DFT results

With DFT (r2SCAN), we obtain for CsHSO4 (P21/c) a density-of-states mass of conduction electrons of 0.50 m₀, a CB effective density of states at 300 K of 8.8e+18 cm⁻³, an energy offset of the second conduction band from the first of 1.35 eV, an effective hole mass of 39 m₀, a DOS effective mass m*_DOS (holes) of 20 m₀ and an effective DOS Nv (T = 300 K) of 2.3e+21 cm⁻³.
With r2SCAN+U+rVV10, we obtain for TlPbMnCl6 (P1) a density-of-states mass of conduction electrons of 3.6 m₀, a CB effective density of states at 300 K of 1.7e+20 cm⁻³, a CB1–CB2 separation within the CBM spin channel of 3.13 eV, an absolute energy difference between the majority- and minority-spin conduction band edges of 2.40 eV, an effective hole mass of 4.7 m₀ and a DOS effective mass m*_DOS (holes) of 6.9 m₀.
Calculations on wolframite-type NiMoO4 (P2/c) with r2SCAN+U yield a density-of-states mass of conduction electrons of 3.2 m₀, a CB effective density of states at 300 K of 1.5e+20 cm⁻³, a CB1–CB2 separation within the CBM spin channel of 0.05 eV, an effective hole mass of 4.1 m₀, a DOS effective mass m*_DOS (holes) of 7.7 m₀ and an effective DOS Nv (T = 300 K) of 5.4e+20 cm⁻³.
Calculations on K2Pd3PtSe6 (R-3m) with r2SCAN+rVV10 yield a density-of-states mass of conduction electrons of 1.6 m₀, a CB effective density of states at 300 K of 5.2e+19 cm⁻³, an energy offset of the second conduction band from the first of 0.17 eV, an effective hole mass of 1.9 m₀, a DOS effective mass m*_DOS (holes) of 7.5 m₀ and an effective DOS Nv (T = 300 K) of 5.2e+20 cm⁻³.
Calculations on BaThWN4 (P21/m) with DFT (r2SCAN) yield a density-of-states mass of conduction electrons of 2.0 m₀, a CB effective density of states at 300 K of 7.3e+19 cm⁻³, an energy offset of the second conduction band from the first of 0.02 eV, an effective hole mass of 3.8 m₀, a DOS effective mass m*_DOS (holes) of 5.5 m₀ and an effective DOS Nv (T = 300 K) of 3.2e+20 cm⁻³.
With DFT (r2SCAN), we obtain for BaCaZrSnO6 (F-43m) a density-of-states mass of conduction electrons of 0.40 m₀, a CB effective density of states at 300 K of 6.4e+18 cm⁻³, an energy offset of the second conduction band from the first of 0.17 eV, an effective hole mass of 2.0 m₀, a DOS effective mass m*_DOS (holes) of 6.1 m₀ and an effective DOS Nv (T = 300 K) of 3.7e+20 cm⁻³.
Calculations on Ba6EuCl2F12 (P-6) with DFT (r2SCAN) yield a density-of-states mass of conduction electrons of 0.45 m₀, a CB effective density of states at 300 K of 7.5e+18 cm⁻³, a CB1–CB2 separation within the CBM spin channel of 0.62 eV, an absolute energy difference between the majority- and minority-spin conduction band edges of 0.06 eV, a DOS effective mass m*_DOS (holes) of 29 m₀ and an effective DOS Nv (T = 300 K) of 3.9e+21 cm⁻³.
Calculations on K3PrAc2Se6 (C2/m) with r2SCAN+rVV10 yield a density-of-states mass of conduction electrons of 1.1 m₀, a CB effective density of states at 300 K of 2.9e+19 cm⁻³, an energy offset of the second conduction band from the first of 0.36 eV, an effective hole mass of 1.5 m₀, a DOS effective mass m*_DOS (holes) of 2.0 m₀ and an effective DOS Nv (T = 300 K) of 7e+19 cm⁻³.
With DFT (r2SCAN), we obtain for Na5CuO2Te (P4/mmm) a density-of-states mass of conduction electrons of 1.3 m₀, a CB effective density of states at 300 K of 3.8e+19 cm⁻³, an energy offset of the second conduction band from the first of 1.65 eV, an effective hole mass of 2.7 m₀, a DOS effective mass m*_DOS (holes) of 4.1 m₀ and an effective DOS Nv (T = 300 K) of 2.1e+20 cm⁻³.
With r2SCAN+rVV10, we obtain for ordered YAgTe1.5S0.5 (Cm) a density-of-states mass of conduction electrons of 1.1 m₀, a CB effective density of states at 300 K of 3.1e+19 cm⁻³, an energy offset of the second conduction band from the first of 0.46 eV, an effective hole mass of 0.42 m₀, a DOS effective mass m*_DOS (holes) of 0.40 m₀ and an effective DOS Nv (T = 300 K) of 6.4e+18 cm⁻³.
Calculations on Na2Yb2B2TeO10 (P21/c) with DFT (r2SCAN) yield a density-of-states mass of conduction electrons of 24 m₀, a CB effective density of states at 300 K of 2.9e+21 cm⁻³, a CB1–CB2 separation within the CBM spin channel of 0.00 eV, a DOS effective mass m*_DOS (holes) of 24 m₀, an effective DOS Nv (T = 300 K) of 2.9e+21 cm⁻³ and a VB1–VB2 splitting in the spin channel of the VBM of 0.00 eV.
With r2SCAN+U, we obtain for MnSO4 (manganese sulphate) (P-1) a density-of-states mass of conduction electrons of 0.79 m₀, a CB effective density of states at 300 K of 1.8e+19 cm⁻³, a CB1–CB2 separation within the CBM spin channel of 0.70 eV, an absolute energy difference between the majority- and minority-spin conduction band edges of 0.47 eV, an effective hole mass of 3.7 m₀ and a DOS effective mass m*_DOS (holes) of 3.1 m₀.